Computed values

At the r²SCAN+rVV10 level, K2Ce2S5 (space group Cmce) shows a shear modulus of 22.6 GPa, a Young's modulus (Y) of 58.3 GPa, a transverse contraction ratio of 0.29, a crystal density of 3.83 g/cm3, a K of 45.5 GPa and an A^U of 1.2. According to r2SCAN meta-GGA, Bi3SnTa3WO16 (space group P-1) has a shear modulus of 47 GPa and a Young's modulus (Y) of 122 GPa. According to r2SCAN meta-GGA, Cu4Zn (space group I4/m, no. 87) has a shear modulus of 50.8 GPa, a Young's modulus (Y) of 137 GPa, a transverse contraction ratio of 0.35, a crystal density of 8.98 g/cm3, a K of 152 GPa and an A^U of 2.4. At the r2SCAN meta-GGA level, Sc6SiAs2Se3 (space group C2/m, no. 12) shows a shear modulus of 58.1 GPa, a Young's modulus (Y) of 142 GPa, a transverse contraction ratio of 0.22, a crystal density of 4.61 g/cm3, a K of 86.2 GPa and an A^U of 0.37.